We ran r2SCAN+rVV10 shifted to the HSE06 gap on TlInP2S7 (space group #5) and found that its refractive index (589 nm, nearly ⊥ ab plane) is 2.47, its b-axis refractive index at 589 nm is 2.49 and its n(589 nm) at 4° from the a axis is 2.56. When BaBe2(BO3)2 (space group #15) is calculated with r2SCAN shifted to the HSE06 gap, the refractive index along the a axis at 589 nm is 1.65, the b-axis refractive index at 589 nm is 1.69 and the refractive index at 589 nm normal to the ab plane is 1.70.